{"formula": "As5Bi2SbTe6", "sg": "Pm", "xc": "MACE-MPA-0 (machine-learned potential)", "unit cell volume (14 atoms) [Å³]": 419.7}
{"formula": "CaGa4O8Zn", "sg": "F-43m", "xc": "r²SCAN", "unit cell volume (56 atoms) [Å³]": 623.1}
{"formula": "CaGa4", "sg": "I4/mmm", "xc": "r²SCAN", "unit cell volume (10 atoms) [Å³]": 198.5, "volume per atom [Å³]": 19.85}
{"formula": "GeSi4C5", "sg": "I-4m2", "xc": "PBEsol", "cell volume V [Å³]": 213.9, "number of atoms in the cell": 20}
{"formula": "InAl2Ge2", "sg": "P-3m1", "xc": "r²SCAN", "conventional cell volume (Z = 1) [Å³]": 106.9}
{"formula": "YAG (Al5O12Y3)", "xc": "revPBE+D3", "unit cell volume (Z = 8) [Å³]": 1739, "volume per atom [Å³]": 10.87}
{"formula": "Ge3Si", "sg": "P-4m2", "xc": "PBEsol", "unit cell volume (4 atoms) [Å³]": 87.94, "volume per atom [Å³]": 21.98}
{"formula": "Cr3Si-type PtTi3", "xc": "LDA", "volume of the conventional unit cell (Z = 2) [Å³]": 120.0}
{"formula": "GeSb2Te4", "sg": "R3m", "xc": "rev-vdW-DF2", "cell volume V (hexagonal axes) [Å³]": 654.7, "number of atoms in the cell": 21}
{"formula": "O5TiY2", "sg": "Pnma", "xc": "r²SCAN", "unit-cell volume (Z = 4) [Å³]": 353.6, "volume per atom [Å³]": 11.05}
{"formula": "C3Cr2Nb2", "sg": "P4/mmm", "xc": "PBEsol", "conventional cell volume (7 atoms) [Å³]": 76.16}
{"formula": "Al4PAs2Sb", "sg": "P-42m", "xc": "PBEsol", "unit-cell volume [Å³]": 193.0, "number of atoms in the cell": 8}
{"formula": "L12 PtNi3", "sg": "Pm-3m", "xc": "HSE06", "cell volume V (4 atoms) [Å³]": 50.66}
{"formula": "InTi", "sg": "P4/mmm", "xc": "LDA", "unit cell volume (Z = 1) [Å³]": 35.68, "volume per atom [Å³]": 17.84}
{"formula": "MoNbP3Ta", "sg": "P-6", "xc": "PET-OMAD-S (machine-learned potential)", "volume of the conventional unit cell (6 atoms) [Å³]": 90.04}
{"formula": "Co3Ti2Zr", "sg": "P4/mmm", "xc": "MACE-MPA-0 (machine-learned potential)", "cell volume (6 atoms) [Å³]": 84.79}
{"formula": "Al2BaLi6", "sg": "P-3m1", "xc": "r²SCAN", "unit cell volume (9 atoms) [Å³]": 212.2}
{"formula": "Au2Mg3", "sg": "I4/mmm", "xc": "r²SCAN", "volume of the unit cell (Z = 2) [Å³]": 182.1, "volume per atom [Å³]": 18.21}
{"formula": "CMoNTi", "sg": "P4mm", "xc": "MACE-MPA-0 (machine-learned potential)", "unit-cell volume [Å³]": 81.29, "number of atoms in the cell": 8}
{"formula": "Mg5Ge", "sg": "R32", "xc": "SevenNet-l3i5 (machine-learned potential)", "cell volume V (hexagonal axes, 18 atoms) [Å³]": 388.9}
{"formula": "c-BN", "xc": "PBEsol", "conventional cell volume [Å³]": 46.83, "number of atoms in the cell": 8}
{"formula": "Zr2Ni", "sg": "I4/mcm", "xc": "PET-OMat-S (machine-learned potential)", "unit cell volume (12 atoms) [Å³]": 221.4, "volume per atom [Å³]": 18.45}
{"formula": "ZrTe3", "sg": "P21/m", "xc": "r²SCAN+D4", "unit cell volume [Å³]": 239.1, "number of atoms in the cell": 8}
{"formula": "BiErO6Sr2", "sg": "P2_1/c", "xc": "r²SCAN", "unit cell volume (Z = 2) [Å³]": 293.0}